Computed values

| Compound | Space group | Method | Net moment [μB/formula unit] |
|---|---|---|---|
| Tl2Te | P63/mmc | r2SCAN+rVV10 | 0.00 |
| Nb2Na2Rb6O9 | P-1 | r²SCAN | 0.00 |